DFT results

Within r2SCAN+rVV10, SiO2-CaO-B2O3-Al2O3 glass (25.4 mol% CaO, 6.6 mol% B2O3 and 3.9 mol% Al2O3, balance SiO2) (remark: a learned potential made the glass) is found to have a mass density of 2.535 g/cc, an elastic modulus (E) of 67.652 GPa, a mean cation coordination number of 4.409, an average bond length d_avg of 1.866 angstrom and a ΔEf of -3.039 eV per atom. Sm2Au10Al13 [I-4m2] was studied in DFT-r2SCAN, where its ρ equals 9.16 g/cc, its decomposition energy ΔEd (compound minus competing phases) equals 36 meV per atom and its D(EF) equals 0.36 per eV per atom. Within r2SCAN+D3(BJ), MgNSe3 [R-3] is found to have a ρ of 4.566 g/cc, an average distance from each atom to its closest neighbor of 2.033 angstrom, an a of 6.002 angstrom, a c-axis lattice parameter of 19.25 angstrom and a mean bond length between the N site and its 4 nearest neighbours of 2.077 angstrom. Within DFT-r2SCAN, Y3Se2S2 [C2/m] is found to have a ρ of 4.53 g/cc, a decomposition energy ΔEd (compound minus competing phases) of 2 meV per atom and a D(EF) of 0.25 per eV per atom. Within DFT-HSE06, CsAsS3 [Immm] is found to have a ρ of 2.940 g/cc, an average distance from each atom to its closest neighbor of 2.457 angstrom, an a of 7.409 angstrom, a length of lattice vector b of 9.325 angstrom, a c-axis lattice parameter of 9.941 angstrom and an average distance between As and its 4 nearest neighbours of 2.176 angstrom. MnCmO3 [Pnma] was studied in DFT-r2SCAN, where its ρ equals 9.79 g/cc, its decomposition energy ΔEd (compound minus competing phases) equals -55 meV per atom and its crystal binding energy relative to isolated atoms equals 5.99 eV per atom. Within r2SCAN+rVV10, CuHg2GaTe4 [I-42m] is found to have a ρ of 7.08 g/cc, a decomposition energy ΔEd (compound minus competing phases) of 13 meV per atom and a crystal binding energy relative to isolated atoms of 2.56 eV per atom. Pt2In2O7 [Fd-3m] was studied in DFT-r2SCAN, where its ρ equals 9.74 g/cc, its decomposition energy ΔEd (compound minus competing phases) equals -113 meV per atom and its crystal binding energy relative to isolated atoms equals 4.57 eV per atom. Within r2SCAN+rVV10, SrZnSb2 [Pnma] is found to have a ρ of 5.96 g/cc, a decomposition energy ΔEd (compound minus competing phases) of -13 meV per atom, a crystal binding energy relative to isolated atoms of 3.00 eV per atom and a D(EF) of 0.05 per eV per atom. Within r2SCAN+rVV10, La2O3-TiO2-Y2O3 glass (39.3 mol% La2O3 and 8.9 mol% Y2O3, balance TiO2) (remark: a learned potential made the glass) is found to have a mass density of 5.42 g/cc. Within r2SCAN+rVV10, Si0.92Ge0.08O2 glass (remark: a learned potential made the glass; the cells have voids) is found to have a mass density of 2.35 g/cc. Fr2Nd2MgCdPo6 [Amm2] was studied in r2SCAN+rVV10, where its ρ equals 7.12 g/cc and its decomposition energy ΔEd (compound minus competing phases) equals -1 meV per atom. When BaTe (Fm-3m) is measured, the cohesive energy is 707 kJ/mol, or 3.66 eV per atom (heats of formation). When BaTe (phase not stated) is measured, the density is 5.13 g/cm³ (cubic). Within r2SCAN+rVV10, BaTe [Immm] is found to have a ρ of 5.61 g/cc, a decomposition energy ΔEd (compound minus competing phases) of 129 meV per atom and a crystal binding energy relative to isolated atoms of 4.33 eV per atom. Within r2SCAN+rVV10, Si0.6Al0.4O0.81N0.66 glass (remark: a learned potential made the glass) is found to have a mass density of 2.933 g/cc, an elastic modulus (E) of 172.426 GPa, a mean cation coordination number of 4.128, an average bond length d_avg of 1.752 angstrom and a ΔEf of -2.127 eV per atom. AgNiFeHfO5 [Pmn2_1] was studied in r2SCAN+U, where its ρ equals 7.22 g/cc. Within DFT-PBEsol, CaZnF5 [C2/c] is found to have a ρ of 3.343 g/cc, an average distance from each atom to its closest neighbor of 1.953 angstrom, an a of 8.961 angstrom, a length of lattice vector b of 6.357 angstrom, a c-axis lattice parameter of 7.749 angstrom and a lattice parameter β (conventional cell) of 115.5 °. Within DFT-PBEsol, Cs2PuO2F4 [C2/m] is found to have a ρ of 5.766 g/cc, an average distance from each atom to its closest neighbor of 2.239 angstrom, an a of 10.94 angstrom, a length of lattice vector b of 6.557 angstrom, a c-axis lattice parameter of 4.962 angstrom and a lattice parameter β (conventional cell) of 91.18 °.